Simulation summary

When B1 tantalum carbide is calculated with rev-vdW-DF2, the conventional cell volume (Z = 4) is 88.38 Å³.